{"formula": "Fe3Pt2", "sg": "P4/mmm", "xc": "r2SCAN", "energy above the hull (EAH) [meV/atom]": 16, "cohesive energy (E_coh) [eV per atom]": 5.34, "N(E_F) [per eV per atom]": 0.63, "bare Sommerfeld coefficient [mJ/(mol K²)]": 7.40, "crystal density [g/cm³]": 13.69, "formation energy with SOC [eV per atom]": -0.260}